Simulation summary

Task: estimate the r2SCAN meta-GGA result for Hf2CrZn [P4/mmm].
Answer: minimum hafnium–chromium bond distance d_min 2.82 Å and minimum hafnium–zinc bond distance d_min 2.86 Å